Calculated properties

With r2SCAN meta-GGA, we obtain for Al2IrRhCo2Mn2 (space group P-4m2) an occupation n_5d per Ir atom of 8.2, a normalized first moment of the occupied Ir 5d projected density of states about EF of -3.22 eV, an occupation n_3p per Al atom of 2.5 and a normalized first moment of the occupied Al 3p projected density of states about EF of -3.62 eV.
With r2SCAN+rVV10, we obtain for PdSiSe3 (space group C2/m) an electron effective mass of 0.44 m_0.
With r2SCAN, against HSE06's band edges, we obtain for Ag_i in SrMg2O3 (strontium magnesium oxide) (space group Immm) a donor ionization energy ΔED from the conduction band edge of 1.42 eV and a deepest defect energy level (above the VBM or below the CBM, whichever is closer) of 1.42 eV.
Calculations on V_Se^{×} in SnLi2Se2Cl2 (space group R-3m) (Se-rich regime) with r2SCAN meta-GGA yield a defect formation energy of 1.44 eV.
With r2SCAN meta-GGA, we obtain for InSbO4 (space group P2_1/c) a formation energy from the elements of -1.72 eV/atom.
With r2SCAN meta-GGA, we obtain for intermetallic La2Au4Ga3Sn (space group P-4m2) a ħω_p (intraband, unscreened) of 5.09 eV, a minimum Drude plasma frequency over polarization directions of 4.48 eV, a ħω of the lowest plasmon of 12.67 eV, a plasmonic figure of merit −ε′/ε″ at 633 nm of 0.35, an absorptance averaged over the solar spectrum in the opaque limit of 39 % and a daylight transmittance of a 10 nm film of 28 %.
Calculations on PuNH (space group F-43m) with r2SCAN meta-GGA yield a calculated electronic band gap of 0.06 eV.
With DFT (PBEsol), we obtain for Ga2Li2Se3Te (space group C2) an εs of 9.3.
With HSE06 with spin–orbit coupling, we obtain for valence-band holes in MgCd3O4 (magnesium cadmium oxide) (space group Cmmm) a maximum power factor divided by relaxation time at 300 K of 54 ×10¹⁰ W/(m K² s), a maximum power factor divided by relaxation time at 600 K of 110 ×10¹⁰ W/(m K² s) and a maximum power factor divided by relaxation time at 900 K of 160 ×10¹⁰ W/(m K² s).
Calculations on In2MoO6 (indium molybdenum oxide) (space group P321) with r2SCAN meta-GGA yield a modulus of elasticity in shear of 59 GPa and an elastic modulus of 159 GPa.
With r2SCAN+rVV10, we obtain for rhombohedral Ba2NF(0001)/hexagonal molybdenum ditelluride (0001) a work of separation per unit area of 0.400 J/m^2 and a shortest distance across the interface of 3.02 angstrom.
Calculations on intermetallic NbSn (space group P6_3/mmc) with r2SCAN meta-GGA yield a formation energy from the elements of 0.25 eV/atom.
Calculations on BaMg5Sb4 (barium magnesium antimonide) (space group P-3m1) with r2SCAN+rVV10 yield a calculated electronic band gap of 0.72 eV.
Calculations on SrCaPd4Sn2 (space group P-6m2) with r2SCAN meta-GGA yield a worst-axis ρ0λ of 21.6 ×10⁻¹⁶ Ω m².
Calculations on CsCdMnCl5 (cesium cadmium manganese chloride) (space group C2/c) with r2SCAN+U+rVV10 yield a Vzz at the Cs nucleus of 6.56 ×10²¹ V/m², an electric field gradient asymmetry η at the cesium nucleus of 0.35, an unsigned quadrupole coupling constant (QCC) of Cs of 0.544 MHz, a highest Cs NQR frequency of 0.115 MHz, a Vzz at the Cd nucleus of -9.03 ×10²¹ V/m² and an electric field gradient asymmetry η at the cadmium nucleus of 0.64.
Calculations on CoMn5S8 (cobalt manganese sulfide) (space group F-43m) with r2SCAN meta-GGA yield a formation energy from the elements of -0.88 eV/atom.
With PBE0, we obtain for thortveitite-type Ca2As2O7 (space group C2/m) (remark: without LO-TO splitting) a highest phonon wavenumber at q = 0 (without LO–TO splitting) of 959 cm-1.
Calculations on electron carriers in BaCuP (barium copper phosphide) (space group P6_3/mmc) with HSE06 with spin–orbit coupling yield a thermopower at 900 K for a doping level of 1e+18 cm⁻³ of 10 μV K⁻¹, a thermopower at 900 K for a doping level of 1e+19 cm⁻³ of -1 μV K⁻¹, a thermopower at 900 K for a doping level of 1e+20 cm⁻³ of -91 μV K⁻¹ and a thermopower at 900 K for a doping level of 1e+21 cm⁻³ of -84 μV K⁻¹.
With DFT (PBEsol), we obtain for TiAgLiMgSe4 (space group I-4) a vt (polycrystal) of 1.517 km/s and a Debye temperature derived from elastic moduli of 175.3 K.
With r2SCAN meta-GGA, we obtain for SrPtO3 (space group Cmcm) a Sr phonon band center of 159 cm-1, a Pt phonon band center of 192 cm-1 and an O phonon band center of 459 cm-1.
With WC, we obtain for Rb3LaCl6 (rubidium lanthanum chloride) (space group R-3) a formation energy from the elements of -2.33 eV/atom.
Calculations on the 99Ru Mössbauer parameters of Ru2Ca2GeSi (space group P4mm) with r2SCAN meta-GGA yield a Ru Mössbauer shift δ (w.r.t. Ru metal) of -0.39 mm/s, a quadrupolar coupling constant at the Ru nucleus of 0.70 mm/s, a Vzz at the Ru nucleus of 9.08 ×10²¹ V/m² and an electric field gradient asymmetry η at the ruthenium nucleus of 0.16.
With r2SCAN+rVV10, we obtain for C10H6Cl6N2Zn (space group P-4b2) a modulus of elasticity in shear of 7.7 GPa, an elastic modulus of 20.2 GPa, a lateral contraction ratio ν of 0.31, a crystallographic density Dx of 2.14 g/cm3, a bulk modulus (K) of 17.2 GPa and an AU of 1.5.
With r2SCAN+rVV10, we obtain for Fm-3m PbS(110) on P63/mmc SrIn2P2(10-10) a work of separation per unit area of 0.585 J/m^2, a shortest distance across the interface of 2.60 angstrom and an interfacial dipole energy of 0.536 eV.
With r2SCAN meta-GGA, we obtain for La3ON2 (space group P-3m1) a stiffness coefficient c11 of 222 GPa, a stiffness coefficient c12 of 84.9 GPa, a stiffness coefficient c13 of 86.5 GPa, a stiffness coefficient c33 of 206 GPa, a stiffness coefficient c44 of 69.3 GPa and a stiffness coefficient c14 of 4.3 GPa.
Calculations on intermetallic Mg4Ag4Zn3 (space group I4/mmm) with r2SCAN meta-GGA yield a L* value of 90, a CIE 1976 a* coordinate of -3, a CIELAB yellow-blue coordinate b* of 2 and a CIELAB chroma of 3.
With r2SCAN meta-GGA, we obtain for intermetallic Au2PdAl (space group Fmmm) a gold 5d density of states at the Fermi energy per eV per gold atom of 0.092, a palladium 4d density of states at the Fermi energy per eV per palladium atom of 0.26 and an aluminum 3p density of states at the Fermi energy per eV per aluminum atom of 0.34.
With r2SCAN meta-GGA, we obtain for Mg7(HPO4)4(PO4)2 (space group P-1) a bulk-to-shear modulus ratio of 1.75, a speed of longitudinal sound waves of 7.94 km/s, a S-wave velocity VS of 4.52 km/s, a Debye-averaged speed of sound of 5.03 km/s, a Debye temperature of 691 K and a glass limit of κ_lat of 2.0 W/(m·K).
With r2SCAN meta-GGA, we obtain for KRhNp2S4 (potassium rhodium neptunium sulfide) (space group Cmcm) a density of states at the Fermi level of 0.29 per eV per atom.
Calculations on Ag3ReBr2Cl6 (space group C2/m) with r2SCAN+rVV10 yield a Vzz at the Re nucleus of -2.02 ×10²¹ V/m², an electric field gradient asymmetry η at the rhenium nucleus of 0.98, an unsigned quadrupole coupling constant (QCC) of Re of 94.8 MHz, a highest Re NQR frequency of 25.2 MHz, a Vzz at the Br nucleus of -24.5 ×10²¹ V/m² and an electric field gradient asymmetry η at the bromine nucleus of 0.67.
Calculations on Li2AgBiBr6 (lithium silver bismuth bromide) (space group C2) with r2SCAN shifted to the HSE06 gap with spin–orbit coupling yield a refractive index at 27° from [001] at a wavelength of 589 nm of 2.29, a refractive index at 589 nm for light polarized at 46° to a of 2.46 and a n (E ∥ b, λ = 589 nm) of 2.49.
With r2SCAN meta-GGA, we obtain for intermetallic HfVCr4 (space group F-43m) a density of states at the Fermi level with spin-orbit coupling of 0.58 per eV per atom and a SOC-corrected cohesive energy of 3.93 eV/atom.